Calculated properties

crystal	space group	method	result
hexagonal Ti2Al	P63/mmc, hexagonal	LAK	unit cell volume (6 atoms) 101.4 Å³
orthorhombic GeHf3O8	Cmmm, orthorhombic	MACE-MPA-0 (machine-learned potential)	cell volume V 287.0 Å³; number of atoms in the cell 24
Ba2NiAuAs2	P-6m2	DFT-r2SCAN	conventional cell volume (6 atoms) 155.9 Å³
monoclinic Tl2Hg3Se3S	Cc, monoclinic	r²SCAN+rVV10	cell volume V (Z = 4) 978.5 Å³
SiO2	P6422	DFT-PBEsol	unit cell volume 126.2 Å³; number of formula units Z 3; volume per atom 14.02 Å³
monoclinic CuAlBr4	C2, monoclinic	PET-OMat-S (machine-learned potential)	volume of the unit cell (12 atoms) 386.5 Å³
rhombohedral Hf2CSb	R-3m, rhombohedral	DFT (LDA)	cell volume V (hexagonal axes) 202.0 Å³; number of formula units Z 3
tetragonal NbCoNi2Al4	P4/mmm, tetragonal	DFT-PBEsol	cell volume (Z = 1) 103.4 Å³
AgPdMoCl6	P21212	r²SCAN+U+rVV10	conventional cell volume (Z = 2) 407.5 Å³
orthorhombic Co4GaAl2Sn	Pmmm, orthorhombic	DFT-r2SCAN	unit cell volume (8 atoms) 99.19 Å³
tetragonal HgZnTe2	I-42d, tetragonal	DFT-HSE06	cell volume 511.3 Å³; number of formula units Z 4
InAl2N3	P3m1	PET-OMat-S (machine-learned potential)	cell volume V 148.1 Å³; number of atoms in the cell 12
rhombohedral U4CN3	R-3m, rhombohedral	DFT-r2SCAN	cell volume V (hexagonal axes, Z = 3) 362.2 Å³
La4Sn5Ge2	P2/m	DFT-r2SCAN	unit cell volume (Z = 1) 314.5 Å³; volume per atom 28.59 Å³
NaCl-type SrSe	-	PET-OMat-S (machine-learned potential)	conventional cell volume (8 atoms) 250.6 Å³
monoclinic Fe3CoPd4Mn4Ni4	P2/m, monoclinic	PET-OMat-S (machine-learned potential)	unit cell volume (16 atoms) 204.6 Å³; volume per atom 12.79 Å³
rhombohedral LiNO3	R-3c, rhombohedral	DFT-PBE	unit cell volume (hexagonal axes, Z = 6) 301.2 Å³; volume per atom 10.04 Å³
orthorhombic Ta2NbW5	Cmmm, orthorhombic	optPBE-vdW	unit-cell volume 539.9 Å³; number of atoms in the cell 32
rhombohedral Y3PdO6	R-3, rhombohedral	DFT-r2SCAN	cell volume (hexagonal axes) 849.0 Å³; number of formula units Z 6
cubic KBiHf2O6	Fm-3m, cubic	DFT-r2SCAN	unit-cell volume 553.9 Å³; number of formula units Z 4
trigonal In2PAs	P3m1, trigonal	DFT (LDA)	unit cell volume 210.0 Å³; number of formula units Z 2
hexagonal NbV2B6	P6/mmm, hexagonal	DFT-r2SCAN	conventional cell volume (9 atoms) 74.79 Å³
fluorite-type CoSi2	-	revTPSS	unit cell volume (12 atoms) 149.2 Å³
SnPtSe4	Imma	PET-MAD-S 1.6 (machine-learned potential)	conventional cell volume 618.4 Å³; number of atoms in the cell 24
HfSnGe2O8	Cmm2	SevenNet-l3i5 (machine-learned potential)	unit-cell volume 268.8 Å³; number of formula units Z 2
tetragonal In2GaAsSb2	I-4m2, tetragonal	DFT-PBEsol	unit cell volume (Z = 2) 364.8 Å³; volume per atom 30.40 Å³
InGaSb2	P3m1	DFT-PBE	conventional cell volume 134.9 Å³; number of formula units Z 1
orthorhombic PtAu	Pmma, orthorhombic	PET-OMAD-S (machine-learned potential)	conventional cell volume 63.85 Å³; number of atoms in the cell 4
AgRuAu2	I-4m2	DFT-PBEsol	unit cell volume 128.7 Å³; number of atoms in the cell 8
tetragonal V5W3Pd4	I4mm, tetragonal	DFT-PBEsol	volume of the conventional unit cell 341.6 Å³; number of atoms in the cell 24
tetragonal Pb2SnHgTe4	I4/mmm, tetragonal	DFT-PBEsol	cell volume (Z = 4) 1001 Å³
CsCl-type HfRu	-	DFT-PBE	cell volume 34.17 Å³; number of formula units Z 1